[DFT-HSE06] K4CePa3N8 (R-3m): sizes of the largest moments within atomic spheres (N) = 0.14 μB, sizes of the largest moments within atomic spheres (Ce) = 0.13 μB